Simulation summary

Task: estimate the r2SCAN result for CaSc4Au5 [P4/mmm].
Answer: energy above hull 8 meV/atom, cohesive energy 4.38 eV/atom, states at Fermi level 0.56 per eV per atom, unenhanced Sommerfeld coefficient 13.2 mJ/(mol K²), density 9.94 g/cm³ and formation energy with spin-orbit coupling -0.882 eV/atom

Q: What does PBEsol+DMFT at 600 K with a fixed double counting give for Y4Fe3CoB4 [Pmm2]?
A: The magnetic ions' share of the states at the poorer edge of the gap by DMFT, taken as 0 if there is no gap or a wide band sets it is 0.00 % and the electronic heat capacity coefficient by DMFT is 42 mJ/(mol K²).

Task: estimate the r2SCAN result for TbNiGe2 [Cmcm].
Answer: energy above hull 0.0 meV/atom, states at Fermi level 0.39 per eV per atom, unenhanced Sommerfeld coefficient 3.68 mJ/(mol K²) and density 8.56 g/cm³

Q: What does r2SCAN give for LaCoBN [P4/nmm]?
A: The lowest optical phonon at the zone centre (negative if imaginary) is 112.7 cm⁻¹, the mean linear thermal expansion coefficient at 300 K is 7.749 10⁻⁶/K, the mean Grüneisen parameter at 300 K is 1.554, the heat capacity at constant pressure at 300 K is 80.16 J/(mol K) and the entropy at 298.15 K is 85.48 J/(mol K).

Task: estimate the PBEsol+DMFT result for Ni4Ag5 [I4/mmm].
Answer: electronic heat capacity coefficient γ 58.140 mJ/(mol K²)

Task: estimate the r2SCAN+rVV10 result for KPuTeCl2 [Cmcm].
Answer: energy above hull 60 meV/atom, cohesive energy 3.98 eV/atom, states at Fermi level 0.07 per eV per atom, unenhanced Sommerfeld coefficient 0.85 mJ/(mol K²), density 4.92 g/cm³ and formation energy with spin-orbit coupling -2.016 eV/atom

Task: estimate the PBEsol+DMFT result for Co4Ni5In [P4/mmm].
Answer: electronic heat capacity coefficient γ 220.0 mJ/(mol K²)

Q: What does r2SCAN+rVV10 give for glassy Ta0.6Nb0.4O2.5 (remark: a learned potential made the glass)?
A: The vibrational entropy at 300 K is 2.43 k_B per atom and the zero-point energy is 71.5 meV/atom.

Task: estimate the r2SCAN result for LaMgGe2 [Pnma].
Answer: energy above hull 53 meV/atom, cohesive energy 3.99 eV/atom, states at Fermi level 0.34 per eV per atom, unenhanced Sommerfeld coefficient 3.16 mJ/(mol K²) and density 5.59 g/cm³

Task: estimate the r2SCAN result for Sr2Pd3Zn5 [Ibam].
Answer: energy above hull 39 meV/atom, cohesive energy 2.82 eV/atom, states at Fermi level 0.42 per eV per atom, unenhanced Sommerfeld coefficient 9.9 mJ/(mol K²) and density 6.86 g/cm³

Q: What does PET-OMAD-S (machine-learned potential) give for HfRu2Ge [P4/mmm]?
A: The lowest optical phonon at the zone centre (negative if imaginary) is 117.1 cm⁻¹, the mean linear thermal expansion coefficient at 300 K is 7.964 10⁻⁶/K, the thermal expansion coefficient across the c axis at 300 K is 6.609 10⁻⁶/K, the thermal expansion coefficient along the c axis at 300 K is 10.67 10⁻⁶/K, the mean Grüneisen parameter at 300 K is 1.974 and the heat capacity at constant pressure at 300 K is 95.36 J/(mol K).

Q: What does r2SCAN give for SrIr3Zn2 [P6/mmm]?
A: The energy above hull is 31 meV/atom, the cohesive energy is 4.66 eV/atom, the states at Fermi level is 0.87 per eV per atom, the unenhanced Sommerfeld coefficient is 12.36 mJ/(mol K²), the density is 12.6 g/cm³ and the formation energy with spin-orbit coupling is -0.320 eV/atom.

Task: estimate the r2SCAN+rVV10 result for NiBi2 [Pnma].
Answer: energy above hull 13 meV/atom, cohesive energy 3.32 eV/atom, states at Fermi level 0.44 per eV per atom, unenhanced Sommerfeld coefficient 3.12 mJ/(mol K²), density 11.3 g/cm³ and formation energy with spin-orbit coupling 0.058 eV/atom

Q: What does PBEsol+DMFT give for SrPd2AsP3 [Imm2]?
A: The electronic heat capacity coefficient γ is 2.884 mJ/(mol K²).

Q: What does r2SCAN give for Hf6Ni7Ga16 [Fm-3m]?
A: The energy above hull is 42 meV/atom, the cohesive energy is 4.49 eV/atom, the states at Fermi level is 0.30 per eV per atom, the unenhanced Sommerfeld coefficient is 20.6 mJ/(mol K²), the density is 10.12 g/cm³ and the formation energy with spin-orbit coupling is -0.486 eV/atom.

Q: What does r2SCAN+rVV10 give for Cs2HfI6 [Fm-3m]?
A: The isochoric heat capacity (50 K) is 159.3 J/(mol K), the isochoric heat capacity (100 K) is 201.6 J/(mol K), the isochoric heat capacity (200 K) is 217.8 J/(mol K), the isochoric heat capacity (298 K) is 221.4 J/(mol K), the isochoric heat capacity (600 K) is 224.1 J/(mol K) and the isochoric heat capacity (1000 K) is 224.1 J/(mol K).

Task: estimate the r2SCAN result for Rh2IrIn3 [Cmmm].
Answer: energy above hull 33 meV/atom, cohesive energy 4.59 eV/atom, states at Fermi level 0.55 per eV per atom, unenhanced Sommerfeld coefficient 7.80 mJ/(mol K²), density 12.42 g/cm³ and formation energy with spin-orbit coupling -0.385 eV/atom

Q: What does PBEsol+DMFT give for Co3Si [Cmcm]?
A: The electronic heat capacity coefficient γ is 43.92 mJ/(mol K²).

Task: estimate the r2SCAN result for Ba4Mg6F19 [I23].
Answer: energy above hull 56 meV/atom, cohesive energy 5.08 eV/atom, states at Fermi level 0.11 per eV per atom, unenhanced Sommerfeld coefficient 7.8 mJ/(mol K²) and density 4.15 g/cm³

Q: What does PET-OMAD-S (machine-learned potential) give for lime (CaO)?
A: The mean linear thermal expansion coefficient at 300 K is 12.00 10⁻⁶/K, the mean Grüneisen parameter at 300 K is 1.524, the heat capacity at constant pressure at 300 K is 43.10 J/(mol K) and the entropy at 298.15 K is 41.26 J/(mol K).
In the lab, it shows a linear thermal expansion coefficient of 13 10⁻⁶/K (ceramic, 298 to 673 K, 96.3% dense), a Grüneisen parameter of 1.19 (lime, 298 K), a heat capacity of 42.8 J/(mol K) (lime, 298 K) and a standard entropy of 40 J/(mol K) (rock-salt, 298 K).

Q: What does r2SCAN give for Gd3Co4Ge13 [Pm-3n]?
A: The energy above hull is 74 meV/atom, the cohesive energy is 4.37 eV/atom, the states at Fermi level is 0.29 per eV per atom, the unenhanced Sommerfeld coefficient is 13.8 mJ/(mol K²) and the density is 8.18 g/cm³.

Q: What does r2SCAN give for damiaoite (PtIn2)?
A: The isochoric heat capacity (50 K) is 36.0 J/(mol K), the isochoric heat capacity (100 K) is 60.3 J/(mol K), the isochoric heat capacity (200 K) is 70.8 J/(mol K), the isochoric heat capacity (298 K) is 72.9 J/(mol K), the isochoric heat capacity (600 K) is 74.4 J/(mol K) and the isochoric heat capacity (1000 K) is 74.7 J/(mol K).

Q: What does r2SCAN give for Ca2MgAg [P4/mmm]?
A: The energy above hull is 48 meV/atom, the cohesive energy is 2.36 eV/atom, the states at Fermi level is 0.80 per eV per atom, the unenhanced Sommerfeld coefficient is 7.52 mJ/(mol K²) and the density is 3.14 g/cm³.

Q: What does r2SCAN give for VSi2 [Fddd]?
A: The energy above hull is 25 meV/atom, the cohesive energy is 5.11 eV/atom, the states at Fermi level is 0.43 per eV per atom, the unenhanced Sommerfeld coefficient is 3.00 mJ/(mol K²) and the density is 4.74 g/cm³.
Experiment gives VSi2 (C40, P6222) a density of 4.71 g/cm³ (calculated from X-ray cell). Experiment gives VSi2 (P6222) a Sommerfeld coefficient of 6.06 mJ/(mol K²) (low-temperature specific heat).

Q: What does r2SCAN give for ZrNiSb [Pnma]?
A: The energy above hull is 42 meV/atom, the cohesive energy is 4.98 eV/atom, the states at Fermi level is 0.48 per eV per atom, the unenhanced Sommerfeld coefficient is 3.36 mJ/(mol K²), the density is 8.45 g/cm³ and the formation energy with spin-orbit coupling is -0.683 eV/atom.

Task: estimate the r2SCAN result for CuZn2Ga [Pmmn].
Answer: energy above hull 80 meV/atom, cohesive energy 2.43 eV/atom, states at Fermi level 0.22 per eV per atom, unenhanced Sommerfeld coefficient 2.04 mJ/(mol K²) and density 7.85 g/cm³

Task: estimate the PBEsol+DMFT result for WV3Se8 [Cm].
Answer: electronic heat capacity coefficient γ 41.70 mJ/(mol K²)

Q: What does r2SCAN give for Pd4Cu3In2 [C2/m]?
A: The energy above hull is 56 meV/atom, the cohesive energy is 3.99 eV/atom, the states at Fermi level is 0.32 per eV per atom, the unenhanced Sommerfeld coefficient is 6.75 mJ/(mol K²) and the density is 10.46 g/cm³.

Q: What does r2SCAN give for LaZrNi2 [P4/mmm]?
A: The energy above hull is 84 meV/atom, the cohesive energy is 5.01 eV/atom, the states at Fermi level is 0.88 per eV per atom, the unenhanced Sommerfeld coefficient is 8.32 mJ/(mol K²) and the density is 7.59 g/cm³.

Task: estimate the r2SCAN+rVV10 result for NaTl3U2Te6 [C2/m].
Answer: energy above hull 0.0 meV/atom, cohesive energy 3.74 eV/atom, states at Fermi level 0.18 per eV per atom, unenhanced Sommerfeld coefficient 5.2 mJ/(mol K²), density 7.47 g/cm³ and formation energy with spin-orbit coupling -0.777 eV/atom

Q: What does r2SCAN+U give for Pu4Cl5F4 [I4/m]?
A: The energy above hull is 0.0 meV/atom, the states at Fermi level is 0.86 per eV per atom, the unenhanced Sommerfeld coefficient is 26.3 mJ/(mol K²), the density is 7.89 g/cm³ and the states at Fermi level with spin-orbit coupling is 0.89 per eV per atom.

Task: estimate the PBEsol+DMFT result for Co2NiAl5 [R-3m] (at 4.5 GPa).
Answer: electronic heat capacity coefficient γ 48.704 mJ/(mol K²)